DFT (r2SCAN) predicts that Fe2PtO4 (space group Imma) has a magnetic moment per formula unit of 0.10 μB.

hybrid DFT (HSE06) gives CoPb2TeO6 (space group R-3) (remark: other calculations of this phase find no net moment) a net moment per formula unit of 3.0 μB.

WC predicts that NiFe2Si (space group P4/mmm) has a total magnetic moment of 4.22 μB/formula unit.

DFT (r2SCAN) predicts that Ca5Si3 (space group I4/mcm) has a total magnetic moment per formula unit of 0.00 μ_B.

DFT (r2SCAN) predicts that Nb12CrO10 (space group I4mm) (remark: the magnetic order is undecided) has a magnetic moment per formula unit of 0.00 μB.

PW91 gives TaFeLaKO6 (space group F-43m) (remark: doubtful: the cells may be in different spin or electronic states, so their differences needn't come from the stated change; another spin order may be lower) a magnetic moment per formula unit of 2.20 μB.

DFT (r2SCAN) predicts that PtNi3ScLa3 (space group Pmm2) has a total magnetic moment per formula unit of 0.00 μB.

DFT (r2SCAN) gives W2SmTlO8 (space group C2/c) (remark: 4f moments left out) a net magnetic moment of 0.00 μB/formula unit.

r²SCAN+rVV10 gives HgSc2Se4 (space group P2/m) a total magnetic moment of 0.00 μB per formula unit.

DFT (r2SCAN) gives NiCoRuTi (space group F-43m) (remark: another spin order may be lower) a total spin moment of 2.80 μB/formula unit.

r²SCAN+rVV10 predicts that AlMn2RbO6 (space group C2/m) (remark: the magnetic order is undecided) has a total spin moment of 6.0 μB/formula unit.

DFT (r2SCAN) gives Nb5Ra5O17 (space group Immm) a magnetic moment of 0.00 μB per formula unit.